Task: estimate the r²SCAN+U result for CsNi₃F₁₂ (space group No. 147).
Answer: unit cell volume (16 atoms) 225.6 Å³

Q: What does DFT-PBE give for silver telluride (space group No. 164)?
A: The unit cell volume (18 atoms) is 1111 Å³.

Q: What does MACE-MPA-0 (machine-learned potential) give for Cu2CrO2 (space group P-3m1) (remark: not the ground state)?
A: The unit cell volume (5 atoms) is 59.17 Å³.

Q: What does HSEsol give for SrAgCuZn (space group No. 160)?
A: The unit cell volume (hexagonal axes, Z = 3) is 268.7 Å³.

Q: What does DFT-PBEsol give for Pb₂CdSeTe₂ (space group No. 139)?
A: The unit cell volume is 363.5 Å³ and the number of formula units Z is 2.

Q: What does r²SCAN+rVV10 give for BaCuCrTe3 (space group Cmcm)?
A: The unit cell volume is 655.9 Å³, the number of formula units Z is 4 and the volume per atom is 27.33 Å³.

Task: estimate the DFT-HSE06 result for BaRh (space group No. 194).
Answer: unit cell volume (4 atoms) 120.5 Å³

Task: estimate the DFT-r2SCAN result for Pd₃TlBiS₂ (space group No. 166).
Answer: unit cell volume (hexagonal axes) 437.2 Å³, number of formula units Z 3 and volume per atom 20.82 Å³

Q: What does DFT-PBEsol give for Ti2Ag3 (space group P4/nmm)?
A: The unit cell volume is 164.3 Å³, the number of atoms in the cell is 10 and the volume per atom is 16.43 Å³.

Q: What does MACE-MPA-0 (machine-learned potential) give for C5Si7 (space group P3m1)?
A: The unit cell volume is 141.9 Å³ and the number of formula units Z is 1.

Q: What does DFT-r2SCAN give for Pt16Sn16S15 (space group R3)?
A: The unit cell volume (hexagonal axes) is 2795 Å³, the number of formula units Z is 3 and the volume per atom is 19.82 Å³.

Task: estimate the DFT-PBEsol result for Zr₂CoGe₂ (space group No. 12).
Answer: unit cell volume (20 atoms) 328.6 Å³

Q: What does DFT-HSE06 give for Nb₂Ni (space group No. 140)?
A: The unit cell volume is 185.0 Å³ and the number of formula units Z is 4.

Q: What does BEEF-vdW give for Pd₂SiGe₂ (space group No. 8)?
A: The unit cell volume (Z = 4) is 370.2 Å³ and the volume per atom is 18.51 Å³.

Task: estimate the PBEsol+D3 result for SrAuTeF (space group No. 129).
Answer: unit cell volume 167.9 Å³ and number of atoms in the cell 8

Task: estimate the DFT-r2SCAN result for Li₅HF₄ (space group No. 166).
Answer: unit cell volume (hexagonal axes) 237.0 Å³ and number of formula units Z 3